{"compound": "SmAsS", "space_group": "Pnma", "method": "r2SCAN", "shear modulus [GPa]": 57.3, "Young's modulus [GPa]": 141, "Poisson ratio": 0.23, "density [g/cm³]": 6.50, "hydrostatic bulk modulus [GPa]": 85.9, "universal anisotropy index": 0.40}
{"compound": "Pb2CuCl6", "space_group": "P2_1/c", "method": "r2SCAN+rVV10", "electron density of states mass [m_e]": 7.9, "effective density of conduction states at 300 K [per cm³]": 5.6e+20, "distance to the next conduction band of its spin [eV]": 0.00, "distance to the conduction bottom of the other spin [eV]": 2.74, "hole mass [m_e]": 7.7, "hole density of states mass [m_e]": 6.5}